At the r²SCAN level, a randomly substituted solid solution of MnPt0.25Ir0.75 (P4/mmm) shows a volume per atom of 13.8 A^3/atom.
According to HSE06, RbTiO(OH)3 (R-3) has a volume per atom of 14.7 A^3/atom.
According to HSE06 with spin–orbit coupling, holes in ZnCl2 (I-42d) has a Seebeck coefficient (1e+18 cm⁻³ doping, 900 K) of 823 μV/K, a Seebeck coefficient (1e+19 cm⁻³ doping, 900 K) of 624 μV/K, a Seebeck coefficient (1e+20 cm⁻³ doping, 900 K) of 427 μV/K and a Seebeck coefficient (1e+21 cm⁻³ doping, 900 K) of 234 μV/K.
According to r2SCAN+rVV10, trigonal SrMg2Bi2(0001) covered by GaSe(0001) [P-6m2] has a work of separation (WoS) of 0.27 J m⁻² and a shortest interatomic distance across the interface of 3.05 Å.
At the r2SCAN+U level, NiFeO(PO4) (Pnma) (at 300 K) shows a third-order force as a percentage of the second-order force for classical thermal displacements of 14, a percentage of the inverse lifetime of heat-carrying phonons due to four-phonon collisions of 10 and a percentage contribution of tunneling to thermal conductivity of 11.
At the r2SCAN+U+rVV10 shifted to the HSE06 gap level, VScCl6 (C2/c) shows a threshold energy for direct absorption of 1 per micrometer of 2.99 eV, a theoretical absorption edge offset above E_g of 0.08 eV, a threshold energy for direct absorption of 10 per micrometer of 4.12 eV, an α_direct at λ = 589 nm of 0.00 per μm and a theoretical maximum power conversion efficiency of a 0.5 μm thick solar cell from direct absorption of 1.5 %.
According to r2SCAN+U+rVV10 shifted to the HSE06 gap, V3SIBr6 (Cm) has a theoretical absorption edge offset above E_g of 0.10 eV, a threshold energy for direct absorption of 10 per micrometer of 2.38 eV, an α_direct at λ = 589 nm of 0.00 per μm and a theoretical maximum power conversion efficiency of a 0.5 μm thick solar cell from direct absorption of 18.4 %.
According to r2SCAN+rVV10, SnErKBr6 (P312) has an electron DOS mass m_de of 3.0 m0, a N_c at 300 K of 1.3e+20 per cm³, a splitting between the lowest and second-lowest conduction bands of 0.09 eV, a hole effective mass of 4.2 m0, a m*_DOS,h of 6.1 m0 and a N_V (300 K) of 3.8e+20 per cm³.
At the GGA-PBEsol level, CoZr2Ge2 (C2/m) (at 15 GPa) shows a theoretical band gap E_g of 0.00 eV.
At the perturbation theory (r2SCAN) level, Sn5TeS4 (Cmc2_1) (temperature: 600, bands: hse06, carriers: holes, doping: 19) shows an AMSET input high-frequency relative permittivity of 11.9.
At the r2SCAN+rVV10 level, CdNa3Cs3Br8 (R-3m) shows an energy above the convex hull of 63 meV per atom, a crystal binding energy relative to isolated atoms of 2.97 eV atom⁻¹ and a theoretical density of 3.80 g/cm3.
At the HSE06 with spin–orbit coupling level, n-type conduction in Sn2Sb2Te5 (P-3m1) shows a Seebeck coefficient (1e+18 cm⁻³ doping, 600 K) of 101 μV/K, a Seebeck coefficient (1e+19 cm⁻³ doping, 600 K) of -178 μV/K and a Seebeck coefficient (1e+20 cm⁻³ doping, 600 K) of -116 μV/K.
At the r²SCAN level, γ-CaP2O6 (Cc) (remark: signs depend on the cell's orientation) shows an electrooptic constant r23 of 0.25 pm/V, an electrooptic constant r53 of 0.23 pm/V, an electrooptic constant r11 of -0.19 pm/V, an electrooptic constant r42 of -0.19 pm/V, an electrooptic constant r21 of -0.16 pm/V and an electrooptic constant r51 of 0.13 pm/V.
According to r2SCAN+rVV10, CsPH2 (Imm2) has an energy above the convex hull of 27 meV per atom, a crystal binding energy relative to isolated atoms of 2.62 eV atom⁻¹ and a theoretical density of 2.68 g/cm3.
According to r2SCAN+rVV10, Ca3LaBi3 (P213) has a volume per atom of 32.5 A^3/atom.
According to r2SCAN+rVV10, Sn2BF7 (Pnma) has an E_form of -2.73 eV atom⁻¹.
At the Boltzmann equation in r2SCAN+rVV10 level, CdI2-type SiS2 (P-3m1) shows a ratio of coherence conductivity κ_c to total lattice thermal conductivity κ_L at 300 K (BTE with the r2SCAN functional) of 0.57 %, a max-to-min anisotropy ratio of the phonon thermal conductivity at 300 K from r²SCAN BTE calculations of 12.25, a smallest eigenvalue of the κ_L tensor at 300 K (r2SCAN-BTE) of 2.90 W m⁻¹ K⁻¹, an average relative linewidth ⟨Γ/ω⟩ at 300 K from the r2SCAN phonon Boltzmann equation of 1.03 % and a r²SCAN+rVV10 κ_l,avg at T = 300 K of 24.65 W m⁻¹ K⁻¹.
At the HISS level, SnPbPo2 (R-3m) shows a theoretical band gap E_g of 0.32 eV.
At the r²SCAN level, Ca2Sn5Te8 (P4/mmm) shows a net spin moment of 0.00 μB/atom.
At the r2SCAN+rVV10 level, Bi2Ga3Ba2 (C2/m) shows a Ba-site V_zz of -3.10 ×10²¹ V/m², an asymmetry parameter η of the Ba EFG tensor of 0.44, an absolute value of eQV_zz/h at the barium nucleus of 17.7 MHz, a highest-frequency Ba NQR line of 9.13 MHz, a Bi-site V_zz of 54.1 ×10²¹ V/m² and an asymmetry parameter η of the Bi EFG tensor of 0.58.
At the r2SCAN+U level, SnIn3Fe3CoO12 (Cmc2_1) (remark: the magnetic order is undecided) shows a largest local moment of 3.82 μB, a saturation magnetisation μ_0M_s of 0.10 T and a lowest energy among non-FM spin configurations, referenced to FM of -152 meV per magnetic atom.
According to r²SCAN, IrSr2 (Fm-3m) has a theoretical density of 6.51 g/cm3, an E_compound − E_competing phases of 156 meV per atom, a crystal binding energy relative to isolated atoms of 3.68 eV atom⁻¹ and a density of states at the Fermi level of 1.02 per eV per atom.
According to r²SCAN, Sc2ZrS (R3m) has an Im ε_inter at ħω = 0.5 eV of 32, an Im ε_inter at ħω = 0.75 eV of 46, an Im ε_inter at ħω = 1 eV of 30, an Im ε_inter at ħω = 1.25 eV of 14, an Im ε_inter at ħω = 1.5 eV of 20 and an Im ε_inter at ħω = 2 eV of 16.
At the r²SCAN level, an AlB2-type tantalum diboride(11-20) slab (P6/mmm) (7.7 Å film) shows a ⟨d_NN⟩ of 1.981 Å, a slab thickness between the outermost nuclei of 6.210 Å and a minimum distance between any two atoms of 1.747 Å.
At the r²SCAN level, U3PtCs2O12 (R-3m) shows an in-plane (ab) electron effective mass of 14 m0.
According to HSE06, BiEr2Na3Te6 (C2/m) (remark: 4f levels left out) has a theoretical minimum direct energy gap of 2.74 eV.
At the r²SCAN level, a Ga2Se5(2 0 -1) slab (C2) shows an E_surf of 0.04 J m⁻².
At the r²SCAN level, Al7Ni2Mn2 (C2/m) (remark: doubtful: the cells may be in different spin or electronic states, so their differences needn't come from the stated change) shows an E_form of -0.32 eV atom⁻¹.
According to HSE06, the Te_I defect in PbNa2I4 (Cmmm) (site 4g at 0.24 0 0) has a (0/1+) thermodynamic transition level above the valence band edge of 0.56 eV, a (0/1+) thermodynamic transition level below the conduction band edge of 3.01 eV, a (1−/0) thermodynamic transition level above the valence band edge of 0.91 eV and a (1−/0) thermodynamic transition level below the conduction band edge of 2.66 eV.
According to r²SCAN, a strontium zirconium selenide(1 0 0) slab (Pnma) has an E_surf of 0.51 J m⁻².
According to HSE06, vanadium incorporated on the Si sublattice in Si2CN4 (Pc) (1 in 8) has an energy of substitution of 1.17 eV.
At the r²SCAN level, CsZnAcF6 (Imma) shows an absolute value of eQV_zz/h at the zinc nucleus of 17.7 MHz, a highest-frequency Zn NQR line of 5.30 MHz, an Ac-site V_zz of 23.1 ×10²¹ V/m² and an asymmetry parameter η of the Ac EFG tensor of 0.98.